KFeO3 (R3) by PBEsol+SOC => magnetic moment 0.00 μB/formula unit
NpRb₂S₆U₂ (C2/m) by r2SCAN+rVV10 => total spin moment per formula unit 9.00 μB
NbRh₂Zn (Fm3̄m) by r²SCAN => magnetic moment per formula unit 0.00 μB
CoRu₇W₂ (P3m1) by BEEF-vdW => total spin moment 0.45 μB/formula unit